When a-B$_{28}$C$_{65}$H$_{7}$ (at.%, 1.862 g/cm3) is calculated with r2SCAN+rVV10 (remark: a learned potential made the glass; this method failed its lab check; its conductivities tend to be low), the Allen-Feldman thermal conductivity at room temperature is 1.51 W m-1 K-1 and the D$_{th}$ at room temperature is 0.863 mm²/s.
We ran r2SCAN+rVV10 on amorphous Ge23Sn14Si6Te57 (remark: a learned potential made the glass; this method failed its lab check; its conductivities tend to be low) and found that its Allen-Feldman thermal conductivity at room temperature is 0.148 W m-1 K-1 and its D$_{th}$ at room temperature is 0.121 mm²/s.
When a-Al$_{0.52}$Hf$_{0.38}$Si$_{0.1}$O$_{0.696}$N$_{0.696}$ is calculated with r2SCAN+rVV10 (remark: a learned potential made the glass; this method failed its lab check; its conductivities tend to be low), the Allen-Feldman thermal conductivity at room temperature is 0.838 W m-1 K-1 and the D$_{th}$ at room temperature is 0.354 mm²/s.
When amorphous Ge16S84 is calculated with r2SCAN+rVV10 (remark: a learned potential made the glass; this method failed its lab check; its conductivities tend to be low), the Allen-Feldman thermal conductivity at room temperature is 0.160 W m-1 K-1 and the D$_{th}$ at room temperature is 0.122 mm²/s.
When amorphous 46PbO·40WO$_{3}$·14TeO$_{2}$ is calculated with r2SCAN+rVV10 (remark: a learned potential made the glass; the cells have voids; this method failed its lab check; its conductivities tend to be low), the Allen-Feldman thermal conductivity at room temperature is 0.373 W m-1 K-1 and the D$_{th}$ at room temperature is 0.198 mm²/s.
We ran r2SCAN+rVV10 on a-Ge$_{31}$Te$_{69}$ (remark: a learned potential made the glass; this method failed its lab check; its conductivities tend to be low) and found that its Allen-Feldman thermal conductivity at room temperature is 0.126 W m-1 K-1 and its D$_{th}$ at room temperature is 0.107 mm²/s.
We ran r2SCAN+rVV10 on amorphous Al61Mg23Ca16 oxynitride with 47% N (remark: a learned potential made the glass; this method failed its lab check; its conductivities tend to be low) and found that its Allen-Feldman thermal conductivity at room temperature is 1.30 W m-1 K-1 and its D$_{th}$ at room temperature is 0.554 mm²/s.
When amorphous 78.4HfO$_{2}$·13.6Lu$_{2}$O$_{3}$·8ZrO$_{2}$ is calculated with r2SCAN+rVV10 (remark: a learned potential made the glass; this method failed its lab check; its conductivities tend to be low), the Allen-Feldman thermal conductivity at room temperature is 0.791 W m-1 K-1 and the D$_{th}$ at room temperature is 0.320 mm²/s.
We ran r2SCAN+rVV10 on amorphous Ge36P7Se51S6 (remark: a learned potential made the glass; this method failed its lab check; its conductivities tend to be low) and found that its Allen-Feldman thermal conductivity at room temperature is 0.172 W m-1 K-1 and its D$_{th}$ at room temperature is 0.124 mm²/s.
We ran r2SCAN+rVV10 on amorphous Si59Ca18P17Al6 oxide (remark: a learned potential made the glass; this method failed its lab check; its conductivities tend to be low) and found that its Allen-Feldman thermal conductivity at room temperature is 0.780 W m-1 K-1 and its D$_{th}$ at room temperature is 0.426 mm²/s.
When amorphous 43.1Al$_{2}$O$_{3}$·46.2SiO$_{2}$·10.8La$_{2}$O$_{3}$ is calculated with r2SCAN+rVV10 (remark: a learned potential made the glass; this method failed its lab check; its conductivities tend to be low), the Allen-Feldman thermal conductivity at room temperature is 0.974 W m-1 K-1 and the D$_{th}$ at room temperature is 0.447 mm²/s.
We ran r2SCAN+rVV10 on amorphous 86.4HfO2-8La2O3-5.7Al2O3 (mol%) (remark: a learned potential made the glass; this method failed its lab check; its conductivities tend to be low) and found that its Allen-Feldman thermal conductivity at room temperature is 0.807 W m-1 K-1 and its D$_{th}$ at room temperature is 0.327 mm²/s.